Within HSE06 with spin-orbit coupling, SrAu4As2 in R-3m is found to have a SOC-included electronic gap at the HSE06 level of 0.00 eV and a topological bandgap E$_g$,topo (HSE06) of 0.00 eV. Within r2SCAN, Na$_8$La$_2$O$_7$ in R-3m, no. 166 is found to have a ρ$_{calc}$ of 3.82 g/cm3, an energy relative to competing phases of 35 meV atom⁻¹ and an E$_{coh}$ of 4.18 eV atom⁻¹. LaThAl$_2$ in P2$_1$/m, no. 11 was studied in r2SCAN, where its ρ$_{calc}$ equals 6.23 g/cm3, its E$_{coh}$ equals 4.63 eV atom⁻¹ and its D(E$_F$) equals 0.665 per eV per atom. Within r²SCAN+rVV10, Tc$_3$O$_8$F$_5$ in P-1, no. 2 is found to have a ρ$_{calc}$ of 4.19 g/cm3, an energy relative to competing phases of 23 meV atom⁻¹ and an E$_{coh}$ of 4.65 eV atom⁻¹.